{"formula": "orthorhombic YCuS2", "sg": "Pnma, No. 62", "case": "Cl_S defect, growth environment most conducive to this defect, lattice site 4c (0.3, 0.25, 0.26)", "xc": "r2SCAN with HSE06 band edges", "remark": "further charges may be stable", "E_form at the VBM (q = +1) [eV]": -0.54, "E_form at the VBM (q = -1) [eV]": 4.61, "E_form at the VBM (q = -3) [eV]": 10.89}